Computed values

With DFT-HSE06, we obtain for C18H17N3 (space group P-1) a calculated least direct gap of 2.33 eV and a calculated band gap with spin-orbit coupling of 2.31 eV.
With DFT-PBEsol, we obtain for CsGeSe3 (space group P-1) a lowest optical phonon at the zone centre (negative if imaginary) of 37.87 cm⁻¹, a mean electronic relative permittivity of 6.726 and a long-wavelength refractive index (mean over directions) of 2.594.
With r²SCAN shifted to the HSE06 gap, we obtain for MoCa2BaN4 (space group Pmn2_1) an onset of direct absorption at 1 per μm of 3.74 eV, a calculated onset above band gap of 0.21 eV, an onset of direct absorption at 10 per μm of 3.91 eV, a direct absorption at 589 nm of 0.00 per μm and an efficiency of an ideal solar cell 0.5 μm thick by direct absorption of 0.5 %.
Calculations on carbon replacing arsenic (CAs) in Sr4As2O (space group I4/mmm) with DFT-HSE06 yield a transition level above valence band (+1/0) of 0.53 eV, a transition level below conduction band (+1/0) of 1.30 eV, a transition level above valence band (0/-1) of 1.12 eV and a transition level below conduction band (0/-1) of 0.71 eV.
With DD-RSH-CAM, we obtain for lithium replacing cadmium (LiCd) in InCdPSe (space group R3m) a transition level above valence band (0/-1) of 0.05 eV and a transition level below conduction band (0/-1) of 1.51 eV.
With r²SCAN shifted to the HSE06 gap, we obtain for AmKFr2F6 (space group Fm-3m) a refractive index at long wavelengths of 1.50, an electronic permittivity of 2.24, a refractive index at 589 nm of 1.51, a Abbe number of 90, an onset of direct absorption at 1 per μm of 7.42 eV and a calculated onset above band gap of 3.73 eV.
With DFT-r2SCAN, we obtain for Sr4AuZn (space group P4/mmm) a calculated band gap with spin-orbit coupling of 0.00 eV.
With r²SCAN with hybrid band edges, we obtain for a GaN channel with an a-La0.9Al0.1O1.5 dielectric (remark: a learned potential made the glass) a hole barrier of 0.322 eV.
With DFT-r2SCAN, we obtain for Zn3RhLa2 (space group Pmm2) a nearest neighbours (Zn–Zn) of 2.53 Å, a nearest neighbours (Rh–Zn) of 2.57 Å, a nearest neighbours (La–Rh) of 2.99 Å and a nearest neighbours (La–Zn) of 3.13 Å.
Calculations on SnAgCl3 (space group P1) with DFT-PBEsol (remark: without LO-TO splitting) yield a top optical phonon of 238 cm⁻¹.
With DFT-HSE06, we obtain for a neutral P vacancy in Bi3PS3 (space group P21/m) (28-atom cell) a calculated widest gap near the Fermi level of 0.208 eV and a calculated gap between filled and empty levels of 0.000 eV.
Calculations on MgRb2Cl2Br2 (space group I4/mmm) with DFT (LDA) yield a hole mass (harmonic mean over directions) of 1.645 m_e.
Calculations on AgFr5Sb2 (space group R-3m) with r²SCAN+rVV10 yield a field gradient Vzz (Ag) of -20.1 ×10²¹ V/m², a field gradient's asymmetry (Ag) of 0.00, a field gradient Vzz (Sb) of 7.21 ×10²¹ V/m², a field gradient's asymmetry (Sb) of 0.00, a quadrupole coupling size (Sb) of 94.6 MHz and a highest NQR line (Sb) of 28.4 MHz.
With DFT-r2SCAN, we obtain for Mg2Sc (space group Cmcm) an interband ε2 (3 eV) of 11 and an interband ε2 (5 eV) of 3.8.
With DFT-r2SCAN, we obtain for TaWGe2Si2 (space group Cm) an energy of formation of -0.17 eV per atom.
With DFT-r2SCAN, we obtain for chalcopyrite-ordered Ga2SbAs a band gap's slope at 300 K (by thermal expansion) of -0.18 meV/K, a band gap's zero point shift (by thermal expansion) of -32 meV and a band gap's shift at 300 K (by thermal expansion) of -64 meV.